Simulation summary

We ran DFT (r2SCAN) on BaAl(BO3)F2 (space group P-62c) and found that its volumetric mass density is 4.47 g/cc, its energy above the convex hull of competing phases is -22 meV/atom and its cohesive energy (E_coh) is 6.21 eV/atom.

When BaAgO3 (space group Pm-3m) is calculated with DFT (r2SCAN), the ΔH_f is -1.21 eV/atom.